PbSnZnS₃ in I4mm, #107 by HSE -> computed minimum vertical band gap 1.549 eV
BaPdBi in P6̄m2, #187 by r2SCAN+rVV10 -> unscreened Drude plasma frequency ħω_p 4.02 eV, smallest principal Drude plasma energy ħω_p 1.99 eV, energy of the lowest-lying plasmon 1.61 eV, energy width of the transparent range above the plasmon 0.00 eV, solar absorptivity of the opaque material 53 %, T_vis of a 10 nm film 44 %
RuSi0.733Zr0.267 in Pm-3m, random alloy by r²SCAN -> mean nearest-neighbour Ru–Si distance 2.58 angstrom, mean nearest-neighbour Ru–Zr distance 2.68 angstrom
Sc₂ZrFeCu₂Al₃ in Amm2, #38 by r²SCAN (remark: metallic, and in good metals electrons carry most of the heat) -> B/G 2.16, longitudinal wave velocity 5.93 km s⁻¹, transverse speed of sound 3.17 km s⁻¹, mean sound velocity v_m 3.54 km s⁻¹, Debye temperature θ_D 414 K, glass limit of κ_lat 1.0 W/mK
Ba₂NiF₆ in I4/mmm, #139 by r2SCAN+U -> volume per atom 15 A^3/atom
Rh₃CuGa₂ in P3̄m1, #164 by r²SCAN -> zz component of the Cu electric-field-gradient tensor in its principal axis system -0.30 ×10²¹ V/m², (V_xx − V_yy)/V_zz at the Cu site 0.00, modulus of the copper nuclear quadrupole coupling e²Qq/h 1.59 MHz, highest-frequency Cu NQR line 0.793 MHz, zz component of the Ga electric-field-gradient tensor in its principal axis system 1.25 ×10²¹ V/m², (V_xx − V_yy)/V_zz at the Ga site 0.00
Mg3ZnSe4 in P-43m by r2SCAN+rVV10 -> (V_xx − V_yy)/V_zz at the Se site 0.00
beta-Ta in P4₂/mnm, #136, evaluated at temperature T = 300 K by r²SCAN -> median mean free path of heat-carrying phonons 41 nm, median group speed of heat-conducting phonon modes 2.0 km s⁻¹, median lifetime of the phonons responsible for heat conduction 19 ps